DFT-LDA run on MnCu2Ga (Fm-3m, no. 225) finished: cell volume V = 191.6 Å³, number of formula units Z = 4
PET-MAD-S 1.6 (machine-learned potential) run on ZrAl2Si2 (P-3m1, no. 164) finished: unit cell volume (5 atoms) = 90.75 Å³
GGA-PBE run on Mo5SiB2 T2 phase finished: volume of the conventional unit cell = 406.4 Å³, number of formula units Z = 4
vdW-DF3-opt1 run on HgMgZn2Te4 (Pm, no. 6) finished: cell volume V = 248.7 Å³, number of formula units Z = 1
GGA-PBE run on Hg2SeTe (P3m1, no. 156) finished: cell volume V = 135.5 Å³, number of formula units Z = 1
r²SCAN run on NaTl3 (Fm-3m, no. 225) finished: volume of the unit cell (Z = 4) = 452.6 Å³
r2SCAN+rVV10 run on BiSeO2 (P4/nmm, no. 129) finished: unit-cell volume = 133.3 Å³, number of atoms in the cell = 8
GGA-PBEsol run on Mg2CdZnTe4 (P-4m2, no. 115) finished: unit cell volume = 257.6 Å³, number of atoms in the cell = 8, volume per atom = 32.21 Å³
r2SCAN+U run on Ba7Mn8V2O10F23 (Cmmm) finished: cell volume V (100 atoms) = 1458 Å³, volume per atom = 14.58 Å³
GGA-PBEsol run on Rh3Pd5 (I-4m2, no. 119) finished: volume of the unit cell = 227.0 Å³, number of atoms in the cell = 16
r²SCAN run on Ba3SrTa2O9 (P-3m1, no. 164) finished: volume of the conventional unit cell = 234.0 Å³, number of atoms in the cell = 15
PET-OMat-S (machine-learned potential) run on YCo2Zn (R3m, no. 160) finished: unit cell volume (hexagonal axes) = 204.3 Å³, number of atoms in the cell = 12
GGA-PBEsol run on PtAu (R-3m, no. 166) finished: conventional cell volume (hexagonal axes) = 95.60 Å³, number of formula units Z = 3
HSE run on Y3Co7Pd2 (R-3m) (remark: doubtful) finished: cell volume (hexagonal axes) = 599.5 Å³, number of formula units Z = 3
DFT-LDA run on Cs2HgI (Cmcm) finished: volume of the conventional unit cell = 795.8 Å³, number of atoms in the cell = 16
r²SCAN run on Sr2MgNbO6 (C2/m, no. 12) finished: unit cell volume (Z = 2) = 255.8 Å³
r²SCAN run on VAu5 (P2/m, no. 10) finished: unit cell volume = 103.3 Å³, number of atoms in the cell = 6
r2SCAN+rVV10 run on cubic Li3Bi (Fm-3m) finished: volume of the unit cell = 297.8 Å³, number of atoms in the cell = 16, volume per atom = 18.61 Å³
SCAN run on LiPtCd2 (Fm-3m, no. 225) finished: unit cell volume = 268.2 Å³, number of atoms in the cell = 16, volume per atom = 16.76 Å³
r2SCAN+rVV10+SOC run on In4GeSb2Se (I-42m, no. 121) finished: cell volume (Z = 2) = 510.8 Å³
r²SCAN run on ZrPtSi2 (Cmcm, no. 63) finished: conventional cell volume = 262.7 Å³, number of formula units Z = 4
r2SCANh run on LaEuSbTe (P4/mmm, no. 123) finished: unit cell volume (Z = 1) = 141.8 Å³
r²SCAN run on GeSiO4 (C222_1, no. 20) finished: cell volume V = 344.0 Å³, number of formula units Z = 4
r2SCAN+rVV10 run on RbNaSe3 (Cmc2_1, no. 36) finished: unit cell volume = 585.0 Å³, number of atoms in the cell = 20
SevenNet-0 (machine-learned potential) run on AuFeSe2 (Amm2, no. 38) finished: unit cell volume = 540.8 Å³, number of formula units Z = 6
r²SCAN run on Ti4Rh4AsP3 (P-43m, no. 215) finished: cell volume V (12 atoms) = 191.3 Å³
r²SCAN run on Sc6IrRu3Tl2 (I4mm, no. 107) finished: unit-cell volume = 444.8 Å³, number of atoms in the cell = 24, volume per atom = 18.53 Å³
HSE run on Mg5ZnTe6 (P-31m, no. 162) finished: unit-cell volume (Z = 1) = 308.7 Å³
GGA-PBE run on double perovskite Ca2FeReO6 finished: unit cell volume (Z = 2) = 234.0 Å³
SevenNet-l3i5 (machine-learned potential) run on NiAu2AgSn4 (P2/m, no. 10) finished: cell volume V (Z = 1) = 177.4 Å³
GGA-PBE run on Ru2Ge3 (I4/mmm, no. 139) finished: volume of the conventional unit cell (10 atoms) = 149.4 Å³
r²SCAN run on Au2HgSiS3Se (Cm, no. 8) finished: volume of the conventional unit cell (16 atoms) = 382.7 Å³